Computed values

| Crystal | Symmetry | Functional | Result |
|---|---|---|---|
| Tl2LiCrH6 | P-3m1 | MACE-MPA-0 (machine-learned potential) | unit cell volume 136.8 Å³; number of formula units Z 1 |
| In6Cr2PtO8 | R-3m | PBE+U | unit cell volume (hexagonal axes, 51 atoms) 803.2 Å³ |
| Nb2CrO6 | P4_2/mnm | PBE+U | unit cell volume 211.9 Å³; number of formula units Z 2 |
| In2NP | P-6m2 | DFT (LDA) | unit cell volume 92.87 Å³; number of formula units Z 1 |
| GeSi5 | C2/m | PET-OMat-S (machine-learned potential) | unit cell volume 501.3 Å³; number of formula units Z 4; volume per atom 20.89 Å³ |
| rhodium monosilicide (RhSi) | P2_1/c | DFT (r2SCAN) | unit cell volume (8 atoms) 105.6 Å³ |
| CsMg4P2As | P4/mmm | SG4 | unit cell volume 201.6 Å³; number of atoms in the cell 8 |
| TiNb2Fe4Sn | P4/mmm | DFT (r2SCAN) | unit cell volume 118.6 Å³; number of formula units Z 1 |
| LiCaNi4 | F-43m | DFT (r2SCAN) | unit cell volume (Z = 4) 325.0 Å³ |
| CsRbBr2F2 | I4mm | r2SCAN+D3(BJ) | unit cell volume 340.0 Å³; number of atoms in the cell 12 |
| CoAg2Cu2 | R3m | DFT (r2SCAN) | unit cell volume (hexagonal axes, 15 atoms) 208.9 Å³ |
| NaYOsH6 | F-43m | DFT-PBEsol | unit cell volume 339.5 Å³; number of formula units Z 4; volume per atom 9.432 Å³ |
| Zr2CrPd | P4/mmm | DFT (r2SCAN) | unit cell volume 72.60 Å³; number of atoms in the cell 4; volume per atom 18.15 Å³ |
| CsCeS2 | R-3m | r2SCAN+rVV10 | unit cell volume (hexagonal axes, 12 atoms) 378.0 Å³ |
| GaYO3 | P3m1 | DFT-PBEsol | unit cell volume (5 atoms) 61.75 Å³ |
| Li3Sc4Pt4Si4 | P-43m | DFT (r2SCAN) | unit cell volume (15 atoms) 233.7 Å³; volume per atom 15.58 Å³ |